First-principles data

- GeSn$_3$Zr$_5$ (P6$_3$/mcm): DFT (r2SCAN) absorption of a small sphere in water (400 to 700 nm) 13 μm²/μm³, absorption of a small sphere in water (700 to 1350 nm) 5.1 μm²/μm³